At the r2SCAN level, Y5ON4 (I4/m) shows a total spin moment of 0.00 μB/formula unit.